Calculated properties

SCAN run on ordered In0.25Ga0.5Al0.25As (P-4m2), lattice fixed to that of InGa2AlP4 (remark: doubtful) finished: effective mass of electrons = 0.29 m_0
GGA-PBEsol run on alpha-Sn, under biaxial strain of +1% in the (001) plane finished: elastic Debye temperature θD = 198.8 K [observed: unstrained Sn (gray, Fd-3m): Debye temperature 210 K (calorimetric, low-temperature limit)]
HSE06@PBE run on K3GaP2 (C2/c) finished: calculated Eg^dir = 2.070 eV
r²SCAN run on CoSbS (P213) finished: ΔHf = -0.3 eV per atom